Computed values

HfSnSe3 (space group P21/m) | r2SCAN+rVV10 | elastic stiffness C44 6.4 GPa | elastic stiffness C55 12.1 GPa | elastic stiffness C66 26.6 GPa | elastic stiffness C15 2.1 GPa | elastic stiffness C25 -1.0 GPa | elastic stiffness C35 0.7 GPa
VPd$_3$ (space group P6$_3$/mmc, no. 194) | r²SCAN | elastic stiffness C11 291 GPa | elastic stiffness C12 156 GPa | elastic stiffness C13 117 GPa | elastic stiffness C33 313 GPa | elastic stiffness C44 43.2 GPa
Bi$_2$CoPdO$_6$ (space group P2$_1$/c, no. 14) | r2SCAN+U | elastic stiffness C11 164 GPa | elastic stiffness C12 80.2 GPa | elastic stiffness C13 54.9 GPa | elastic stiffness C22 175 GPa | elastic stiffness C23 94.7 GPa | elastic stiffness C33 175 GPa
BaSr2ZnO4 (space group Cmcm) | r²SCAN | elastic stiffness C11 168 GPa | elastic stiffness C12 60.6 GPa | elastic stiffness C13 45.8 GPa | elastic stiffness C22 161 GPa | elastic stiffness C23 53.9 GPa | elastic stiffness C33 162 GPa
HfVO4 (space group C2/m) | r2SCAN+U | elastic stiffness C11 273 GPa | elastic stiffness C12 104 GPa | elastic stiffness C13 117 GPa | elastic stiffness C22 255 GPa | elastic stiffness C23 72.2 GPa | elastic stiffness C33 305 GPa
Ag$_3$P$_{11}$ (space group Cm, no. 8) | r²SCAN | elastic stiffness C46 0.6 GPa
ScCu$_2$Zn$_2$Ga$_2$ (space group C2/m, no. 12) | r²SCAN | elastic stiffness C11 168 GPa | elastic stiffness C12 73.7 GPa | elastic stiffness C13 69.8 GPa | elastic stiffness C22 157 GPa | elastic stiffness C23 73.7 GPa | elastic stiffness C33 118 GPa
ZrNbAl$_2$ (space group Pnma, no. 62) | r²SCAN | elastic stiffness C44 103 GPa | elastic stiffness C55 76.4 GPa | elastic stiffness C66 98.1 GPa
Dy2Mn3Cu9P7 (space group P-6) | r²SCAN | elastic stiffness C11 203 GPa | elastic stiffness C12 80.4 GPa | elastic stiffness C13 73.1 GPa | elastic stiffness C33 217 GPa | elastic stiffness C44 51.1 GPa
La2TiVS6 (space group P21/c) | r²SCAN | elastic stiffness C46 0.4 GPa
C12H8N2NaO8P (space group P-1) | r2SCAN+rVV10 | elastic stiffness C24 -2.2 GPa | elastic stiffness C25 -1.7 GPa | elastic stiffness C26 8.4 GPa | elastic stiffness C34 0.8 GPa | elastic stiffness C35 1.0 GPa | elastic stiffness C36 -0.8 GPa
LaRu6Ge3Si (space group P-6m2) | r²SCAN | elastic stiffness C11 314 GPa | elastic stiffness C12 135 GPa | elastic stiffness C13 159 GPa | elastic stiffness C33 287 GPa | elastic stiffness C44 111 GPa
C$_{16}$H$_{22}$O$_{14}$P$_4$Pr$_2$ (space group P-1, no. 2) | r2SCAN+rVV10 | elastic stiffness C45 -2.8 GPa | elastic stiffness C46 -0.3 GPa | elastic stiffness C56 -1.0 GPa
V2W3Al (space group C2/m) | r²SCAN | elastic stiffness C46 -5.3 GPa
C$_{12}$H$_{12}$Dy$_2$N$_2$O$_{16}$ (space group P-1, no. 2) | r2SCAN+rVV10 | elastic stiffness C44 29.2 GPa | elastic stiffness C55 22.0 GPa | elastic stiffness C66 33.7 GPa | elastic stiffness C14 4.3 GPa | elastic stiffness C15 -19.8 GPa | elastic stiffness C16 -4.9 GPa
VSbF$_{10}$ (space group P-1, no. 2) | r2SCAN+rVV10 | elastic stiffness C44 3.7 GPa | elastic stiffness C55 5.7 GPa | elastic stiffness C66 5.7 GPa | elastic stiffness C14 1.1 GPa | elastic stiffness C15 -0.3 GPa | elastic stiffness C16 -0.2 GPa
RuPS (space group P21/c) | r²SCAN | elastic stiffness C46 -24.1 GPa
In$_4$SbSe$_3$ (space group I4/mmm, no. 139) | r2SCAN+rVV10 | elastic stiffness C11 104 GPa | elastic stiffness C12 38.1 GPa | elastic stiffness C13 36.4 GPa | elastic stiffness C33 120 GPa | elastic stiffness C44 21.4 GPa | elastic stiffness C66 21.1 GPa
Ti$_3$NbAl$_2$C$_2$ (space group P3m1, no. 156) | r²SCAN | elastic stiffness C11 334 GPa | elastic stiffness C12 76.4 GPa | elastic stiffness C13 75.4 GPa | elastic stiffness C33 297 GPa | elastic stiffness C44 126 GPa | elastic stiffness C14 -4.4 GPa